Computed values

[r²SCAN with spin–orbit coupling] Sr2Ti3O8 in C2/m, monoclinic, n-type conduction: Seebeck coefficient at 600 K and a carrier concentration of 1e+18 cm⁻³ = -780 μV K⁻¹, Seebeck coefficient at 600 K and a carrier concentration of 1e+19 cm⁻³ = -582 μV K⁻¹, Seebeck coefficient at 600 K and a carrier concentration of 1e+20 cm⁻³ = -384 μV K⁻¹, Seebeck coefficient at 600 K and a carrier concentration of 1e+21 cm⁻³ = -191 μV K⁻¹
[r²SCAN+rVV10] F-43m CdSe (110)/I-42d AgGaTe2 (110) junction: interfacial separation energy per unit area = 0.82 J/m2, shortest interatomic distance across the interface = 2.46 angstrom, interfacial dipole step Δ_dip = 0.06 eV
[r²SCAN+rVV10] amorphous SiN0.613 (density 2.332 g/cm³) (remark: a learned potential made the glass): Young's modulus E = 150.167 GPa, average CN = 3.567, mean bond length = 1.997 angstrom, formation energy = -0.537 eV per atom, mean normal stress (positive in compression) = -5.832 GPa
[r²SCAN+rVV10] C14H20N2O4 in C2/c, monoclinic: CBM effective mass = 7.10 mₑ
[Eliashberg theory (on r²SCAN's linear response, with PBEsol's spin-orbit correction)] Hf4TaN4 in I4/m, tetragonal: γ (r2SCAN, with SOC correction if any) = 8.80 mJ/(mol K²), anisotropic Eliashberg Tc (r2SCAN, with any spin-orbit correction) = 1.5 K, λ = 0.48, superconducting critical temperature Tc from the isotropic Eliashberg equations = 1.4 K, clean-limit London penetration depth (r2SCAN, with any spin-orbit correction) = 68 nm, ξ_clean (r²SCAN, incl. spin-orbit coupling correction, if any) = 301 nm
[r²SCAN] Y3RhPt2In2Ge in Amm2: Ge 4p electron count per atom (filled states) = 2.9, germanium 4p band centre (filled states only, Fermi level at zero) = -3.14 eV
[HSE06] PuIClF in R3m, rhombohedral: computed lowest direct bandgap = 2.73 eV
[r²SCAN] RbCu2TaS4 in Ama2, orthorhombic: computed smallest same-k valence-to-conduction gap with SOC = 2.29 eV
[r²SCAN+rVV10] I4/mmm In (101)/Pnma Ca3SiO (110) junction: shortest interatomic distance across the interface = 2.61 angstrom, interface dipole (ID) = 1.07 eV
[r²SCAN] Sc2Mn5B4 in Fmmm, orthorhombic: fractional change in magnetic moment per fractional change in volume = 1.43, B = 159 GPa
[r²SCAN] GaAs0.375P0.625 in P63mc, hexagonal, configurationally random alloy: enthalpy of mixing = 5.8 meV atom⁻¹, solid-solution interaction parameter W = 0.049 eV per shared site, D_calc = 4.60 g/cc, relative volume deviation from Vegard's law = -0.1 %
[r²SCAN] AgMgSe2 in P4/mmm, tetragonal: reflectivity at 450 nm = 5 %, reflectivity at 550 nm = 43 %, reflectivity at 633 nm = 40 %, reflectivity at 650 nm = 38 %
[r²SCAN] Sr2MgSbO6 in Fm-3m, cubic (remark: metallic, and in good metals electrons carry most of the heat): B/G ratio = 1.87, longitudinal sound velocity vL = 6.44 km/s, S-wave velocity VS = 3.60 km/s, Debye-averaged speed of sound = 4.01 km/s, T_Debye = 511 K, lower limit of lattice thermal conductivity = 1.4 W/m-K
[r²SCAN+rVV10] (010)-oriented C30H28CuN8O6S2 surface in P-1, triclinic, 2 H termination above 2 C, from the bulk band edges: E_vac − E_VBM = 5.8 eV
[r²SCAN+U+rVV10 shifted to the HSE06 gap] BaSn2VCl8 in P-1, triclinic: absorption threshold for vertical transitions at α = 1 μm⁻¹ = 3.48 eV, computed E_onset − Eg = 0.25 eV, absorption threshold for vertical transitions at α = 10 μm⁻¹ = 4.79 eV, absorption coefficient at 589 nm from direct transitions = 0.00 per μm, ideal solar cell efficiency for a 0.5 μm thick absorber with direct absorption only = 1.5 %
[r²SCAN] CrMn4Ga in C2/m: bare plasma frequency ωpl = 3.22 eV, root-mean-square Fermi velocity = 3.45 ×10⁵ m/s, ρ·λ = 17.5 ×10⁻¹⁶ Ω m², plasma frequency along the direction where it is lowest = 1.84 eV, maximum Drude plasma frequency = 4.22 eV, best-axis ρλ = 11.1 ×10⁻¹⁶ Ω m²
[r²SCAN+rVV10] BiAsS3 in Pnma, orthorhombic: spontaneous polarization = 0.0 μC/cm²
[HSE06] SrPtBr6 in R-3, rhombohedral: heat of formation = -1.1 eV per atom
[r²SCAN] Sc5As4S in I4/m, tetragonal: mean Sc Bader volume = 11.0 Å^3, mean As Bader volume = 29.6 Å^3, mean S Bader volume = 26.4 Å^3
[r²SCAN] YAuZn2Al in Imm2, orthorhombic: absorption cross section per unit volume of a small sphere in water from 400 to 700 nm = 21 μm²/μm³, absorption cross section per unit volume of a small sphere in water from 700 to 1350 nm = 4.9 μm²/μm³
[PBE0] HfZrO4 in Pc, Ta on Hf's site next to a vacancy of Hf, an ordered alloy: charge-state transition level (-/3-) referenced to the VBM = 2.16 eV
[r²SCAN+rVV10] P-3m1 SiTe2(01-11) on F-43m AlSb(110) (remark: this method failed a lab check: work of separation): work of separation (WoS) = 0.460 J/m2
[r²SCAN] (100)-oriented LaSiAs3 surface in Pna21, orthorhombic, 2 As termination above Si: vacuum work function = 4.2 eV
[r²SCAN] tetragonal Ba2YCu3O6, at 600 K: κL = 2.1 W/m-K, monoisotopic lattice thermal conductivity = 2.1 W/m-K, lattice thermal conductivity of a polycrystal with 100 nm grains = 1.8 W/m-K, thermal diffusivity α (lattice only) = 0.77 mm²/s, CV per unit volume = 2.70 MJ/(m³ K), heat-capacity-weighted phonon–phonon linewidth in per cent of frequency = 7.4
[r²SCAN+rVV10] monolayer phosphorene on HfSiS: work per unit area to rigidly separate the interface = 0.306 J/m2, equilibrium interlayer distance deq = 3.345 angstrom, WF of the contact = 4.747 eV, vacuum level change (sheet-covered minus bare surface) = -0.020 eV
[r²SCAN+rVV10] hydrazine bisborane (H10B2N2) in Pc, monoclinic: heat of formation = -0.4 eV per atom
[r²SCAN+rVV10] CuAlGe2P4 in I-4, temperature: 300: c-axis lattice thermal conductivity at 300 K from the Boltzmann transport equation with r2SCAN = 38.46 W/m-K, relative increase in κph at T = 300 K with all elements monoisotopic (r²SCAN including dispersion forces) = 5.0 %
[r²SCAN] Mg3CdS4 in P-43m, cubic: computed lowest direct bandgap = 3.29 eV
[r²SCAN with spin–orbit coupling] YRhTeO6 in P-31c, trigonal, n-type conduction (remark: The electrons are so heavy that they may hop rather than move in bands, which the calculation assumes): peak τ-scaled power factor σS²/τ at 300 K = 18 ×10¹⁰ W/(m K² s), peak τ-scaled power factor σS²/τ at 600 K = 22 ×10¹⁰ W/(m K² s), peak τ-scaled power factor σS²/τ at 900 K = 22 ×10¹⁰ W/(m K² s)
[r²SCAN] TaRh5Zn4 in P4/mmm, tetragonal: shortest Rh–Zn bond length = 2.56 angstrom, shortest Ta–Rh bond length = 2.65 angstrom
[HSE06] rutile tin dioxide, In_{Sn}–Nb_{Sn} center: charge-state transition level (+/0) referenced to the VBM = 0.23 eV, charge-state transition level (+/0) under the CBM = 2.61 eV
[r²SCAN] W4Mo3 in I4/mmm, tetragonal: cell parameter a = 3.165 angstrom, c = 22.15 angstrom, D_calc = 15.32 g/cc, mean nearest-neighbor separation = 2.739 angstrom, shortest bond length from W to its first coordination sphere = 2.739 angstrom, longest W–neighbour distance in the first coordination sphere = 2.744 angstrom